DFT results

## irarsite (IrAsS) in P2₁3
r2SCAN results
remark: without LO-TO splitting
top optical phonon: 393 cm-1